We ran r²SCAN on trigonal InAlWO6 (space group P-31c, no. 163) and found that its electron Fröhlich coupling constant is 2.58, its polaronic binding energy of a conduction electron is 190 meV, its electron-polaron mass m$_{pol}$ is 1.9 m_e, its Fröhlich coupling constant α for holes is 3.97, its E$_{bind}$ of the hole polaron is 304 meV and its average longitudinal optical (LO) phonon energy is 71 meV.

When hexagonal AgBiSeS (space group P6$_3$mc, No. 186) is calculated with r2SCAN+rVV10 and r2SCAN, the electron Fröhlich coupling constant is 0.689, the polaronic binding energy of a conduction electron is 14 meV, the Fröhlich coupling constant α for holes is 1.62 and the E$_{bind}$ of the hole polaron is 36 meV.

When triclinic Ti(IO$_3$)$_4$ (titanium(IV) iodate) (space group P$\bar{1}$, No. 2) is calculated with r²SCAN, the electron Fröhlich coupling constant is 2.82, the polaronic binding energy of a conduction electron is 168 meV, the electron-polaron mass m$_{pol}$ is 1.6 m_e, the Fröhlich coupling constant α for holes is 4.54, the E$_{bind}$ of the hole polaron is 277 meV and the polaron mass for holes is 8.1 m_e.

When alpha-osmium tetraphosphide is calculated with r²SCAN, the electron Fröhlich coupling constant is 0.223, the polaronic binding energy of a conduction electron is 7.6 meV, the electron-polaron mass m$_{pol}$ is 0.53 m_e and the average longitudinal optical (LO) phonon energy is 34 meV.

We ran r²SCAN on trigonal InAl$_2$F$_9$ (space group P321, No. 150) and found that its electron Fröhlich coupling constant is 3.80, its polaronic binding energy of a conduction electron is 259 meV, its electron-polaron mass m$_{pol}$ is 1.7 m_e, its Fröhlich coupling constant α for holes is 10.6 and its average longitudinal optical (LO) phonon energy is 65 meV.

When orthorhombic Rb$_6$Si$_{10}$O$_{23}$ (space group Amm2, No. 38) is calculated with r²SCAN, the electron Fröhlich coupling constant is 3.81, the polaronic binding energy of a conduction electron is 162 meV, the electron-polaron mass m$_{pol}$ is 1.1 m_e, the Fröhlich coupling constant α for holes is 19.2 and the average longitudinal optical (LO) phonon energy is 40 meV.

We ran r²SCAN on Cd5(BO3)3Cl (space group Cm) and found that its electron Fröhlich coupling constant is 2.50, its polaronic binding energy of a conduction electron is 103 meV, its electron-polaron mass m$_{pol}$ is 0.61 m_e, its Fröhlich coupling constant α for holes is 9.88 and its average longitudinal optical (LO) phonon energy is 40 meV.

When monoclinic Cu$_2$ZnSiTe$_2$Se$_2$ (space group C2, No. 5) is calculated with r²SCAN, the electron Fröhlich coupling constant is 0.140, the polaronic binding energy of a conduction electron is 3.8 meV, the electron-polaron mass m$_{pol}$ is 0.12 m_e, the Fröhlich coupling constant α for holes is 0.308, the E$_{bind}$ of the hole polaron is 8.4 meV and the polaron mass for holes is 0.60 m_e.

When wurtzite CdTe (space group P63mc) is calculated with r2SCAN+rVV10 and r2SCAN, the electron Fröhlich coupling constant is 0.303, the polaronic binding energy of a conduction electron is 6.3 meV, the electron-polaron mass m$_{pol}$ is 0.099 m_e, the Fröhlich coupling constant α for holes is 0.751, the E$_{bind}$ of the hole polaron is 16 meV and the polaron mass for holes is 0.85 m_e.

When rhombohedral Li$_2$(BH$_4$)(NH$_2$) (space group R$\bar{3}$, No. 148) is calculated with r²SCAN, the electron Fröhlich coupling constant is 3.15, the polaronic binding energy of a conduction electron is 195 meV, the electron-polaron mass m$_{pol}$ is 1.6 m_e and the average longitudinal optical (LO) phonon energy is 59 meV.

When trigonal BiCoSeO$_6$ (space group P$\bar{3}$1c, No. 163) is calculated with r2SCAN+U, the electron Fröhlich coupling constant is 2.44, the polaronic binding energy of a conduction electron is 119 meV, the electron-polaron mass m$_{pol}$ is 1.7 m_e and the average longitudinal optical (LO) phonon energy is 47 meV.

When triclinic LiBeBO$_3$ (space group P$\bar{1}$, No. 2) is calculated with r²SCAN, the electron Fröhlich coupling constant is 1.94, the polaronic binding energy of a conduction electron is 219 meV, the electron-polaron mass m$_{pol}$ is 0.96 m_e and the average longitudinal optical (LO) phonon energy is 108 meV.